{"formula": "AgCd", "sg": "R3̄m, #166", "xc": "PET-OMat-S (machine-learned potential)", "cell volume V (hexagonal axes) [Å³]": 117.1, "number of formula units Z": 3, "volume per atom [Å³]": 19.52}
{"formula": "ZnAu₂Al", "sg": "P4/mmm, #123", "xc": "HSE06", "cell volume (Z = 1) [Å³]": 63.83, "volume per atom [Å³]": 15.96}
{"formula": "ScAu₂", "sg": "I4/mmm, #139", "xc": "r²SCAN", "unit cell volume (Z = 2) [Å³]": 110.0, "volume per atom [Å³]": 18.34}
{"formula": "BaSc₂Ti₃Ru₄", "sg": "P4/nmm, #129", "xc": "r²SCAN", "volume of the conventional unit cell [Å³]": 439.0, "number of formula units Z": 2, "volume per atom [Å³]": 21.95}
{"formula": "CaSnS₃", "sg": "Pnma, #62", "xc": "PET-OMAD-S (machine-learned potential)", "cell volume (20 atoms) [Å³]": 437.7}
{"formula": "Hf₂CuPdAl₂", "sg": "C2/m, #12", "xc": "r²SCAN", "volume of the conventional unit cell (Z = 2) [Å³]": 195.0}
{"formula": "K₂PdH₆", "sg": "Fm3̄m, #225", "xc": "r²SCAN+D3(BJ)-ATM", "volume of the unit cell (Z = 4) [Å³]": 522.8}
{"formula": "W₅Co", "sg": "Cmmm, #65", "xc": "PBEsol", "cell volume V [Å³]": 179.5, "number of formula units Z": 2}
{"formula": "LiYPdGe", "sg": "F4̄3m, #216", "xc": "LDA", "volume of the conventional unit cell (Z = 4) [Å³]": 259.1}
{"formula": "SnReSe₄", "sg": "P3̄m1, #164", "xc": "rev-vdW-DF2", "unit-cell volume [Å³]": 139.3, "number of formula units Z": 1}
{"formula": "InGa3Te4", "sg": "P3m1", "xc": "PBE+D3(BJ)", "volume of the conventional unit cell [Å³]": 249.7, "number of formula units Z": 1}
{"formula": "RuCo₂Ni₂Si₁₀", "sg": "R3m, #160", "xc": "PBEsol", "cell volume (hexagonal axes, 45 atoms) [Å³]": 588.8}
{"formula": "Ti₈Fe₆IrPt", "sg": "I4/mmm, #139", "xc": "HSE06", "cell volume [Å³]": 423.6, "number of formula units Z": 2}
{"formula": "LuScIn₄S₈", "sg": "C2/m, #12", "xc": "r²SCAN", "volume of the unit cell (28 atoms) [Å³]": 669.8}
{"formula": "InAlP₂", "sg": "R3m, #160", "xc": "r²SCAN", "cell volume V (hexagonal axes) [Å³]": 553.4, "number of formula units Z": 6, "volume per atom [Å³]": 23.06}
{"formula": "CsAlSe₂", "sg": "C2/c, #15", "xc": "r²SCAN", "conventional cell volume (16 atoms) [Å³]": 556.6}